First-principles data

Calculations on electron carriers in Sn₃SrTe₄ (P4/mmm) with r²SCAN + spin-orbit coupling (remark: The undoped crystal's own electrons and holes change the coefficient by 10 μV/K or more up to 10¹⁹ per cm³ at 600 K and up to 10¹⁹ at 900 K, and the second set's often at heavier doping and lower temperature too. Those values, of which some even have their sign reversed, hang on the gap, and on giving electrons and holes the same relaxation time. r2SCAN usually makes a gap too narrow. HSE06 gives these bands a gap of 0.29 eV) yield a Seebeck coefficient at 900 K (doping 1e+18 per cm³) of 48 μV/K, a Seebeck coefficient at 900 K (doping 1e+19 per cm³) of -113 μV/K, a Seebeck coefficient at 900 K (doping 1e+20 per cm³) of -218 μV/K and a Seebeck coefficient at 900 K (doping 1e+21 per cm³) of -136 μV/K.
Calculations on holes in Sr2ZnGe2O7 (P-421m) with HSE06 + spin-orbit coupling (remark: The holes are so heavy that they may hop rather than move in bands, which the calculation assumes) yield a Seebeck coefficient at 900 K (doping 1e+18 per cm³) of 863 μV/K, a Seebeck coefficient at 900 K (doping 1e+19 per cm³) of 665 μV/K, a Seebeck coefficient at 900 K (doping 1e+20 per cm³) of 467 μV/K and a Seebeck coefficient at 900 K (doping 1e+21 per cm³) of 269 μV/K.
With HSE06 + spin-orbit coupling, we obtain for holes in CdUO4 (Cmmm) a Seebeck coefficient at 900 K (doping 1e+18 per cm³) of 857 μV/K, a Seebeck coefficient at 900 K (doping 1e+19 per cm³) of 659 μV/K, a Seebeck coefficient at 900 K (doping 1e+20 per cm³) of 460 μV/K and a Seebeck coefficient at 900 K (doping 1e+21 per cm³) of 261 μV/K.
Calculations on hole transport in SrBaF₄ (I4₁/amd) with HSE06 + spin-orbit coupling (remark: The holes are so heavy that they may hop rather than move in bands, which the calculation assumes) yield a Seebeck coefficient at 900 K (doping 1e+18 per cm³) of 907 μV/K, a Seebeck coefficient at 900 K (doping 1e+19 per cm³) of 709 μV/K, a Seebeck coefficient at 900 K (doping 1e+20 per cm³) of 510 μV/K and a Seebeck coefficient at 900 K (doping 1e+21 per cm³) of 312 μV/K.
Calculations on hole transport in SrSi₇N₁₀ (Pc) with r²SCAN + spin-orbit coupling yield a Seebeck coefficient at 900 K (doping 1e+18 per cm³) of 769 μV/K, a Seebeck coefficient at 900 K (doping 1e+19 per cm³) of 571 μV/K, a Seebeck coefficient at 900 K (doping 1e+20 per cm³) of 373 μV/K and a Seebeck coefficient at 900 K (doping 1e+21 per cm³) of 180 μV/K.
With HSE06 + spin-orbit coupling, we obtain for electron carriers in BiSrO₂Cl (Cmcm) a Seebeck coefficient at 900 K (doping 1e+18 per cm³) of -728 μV/K, a Seebeck coefficient at 900 K (doping 1e+19 per cm³) of -529 μV/K, a Seebeck coefficient at 900 K (doping 1e+20 per cm³) of -331 μV/K and a Seebeck coefficient at 900 K (doping 1e+21 per cm³) of -136 μV/K.
With r²SCAN + spin-orbit coupling, we obtain for holes in Zn3BeSe4 (P-43m) a Seebeck coefficient at 900 K (doping 1e+18 per cm³) of 692 μV/K, a Seebeck coefficient at 900 K (doping 1e+19 per cm³) of 494 μV/K, a Seebeck coefficient at 900 K (doping 1e+20 per cm³) of 301 μV/K and a Seebeck coefficient at 900 K (doping 1e+21 per cm³) of 140 μV/K.
With HSE06, we obtain for electron carriers in Ge₃Si₂O₂₅P₆ (P-31c) a Seebeck coefficient at 900 K (doping 1e+18 per cm³) of -578 μV/K, a Seebeck coefficient at 900 K (doping 1e+19 per cm³) of -381 μV/K, a Seebeck coefficient at 900 K (doping 1e+20 per cm³) of -191 μV/K and a Seebeck coefficient at 900 K (doping 1e+21 per cm³) of -40 μV/K.